First-principles data

Crystal	Symmetry	expt.	Functional	Result
cubic lanthanum manganese oxide (LaMnO3)	-	LaMnO3 (distorted perovskite, pseudocubic): density 6.89 g/cm³ (calculated from crystal structure)	r²SCAN+U	E_above_hull 50 meV/atom; N(E_F) 0.10 per eV per atom; band-structure Sommerfeld coefficient γ_band 1.15 mJ/(mol K²); theoretical density 6.73 g/cm3
Al2CCoZr3	Fd-3m	-	r2SCAN meta-GGA	E_above_hull 0.0 meV/atom; cohesive energy per atom 5.91 eV atom⁻¹; N(E_F) 0.60 per eV per atom; band-structure Sommerfeld coefficient γ_band 9.87 mJ/(mol K²); theoretical density 6.00 g/cm3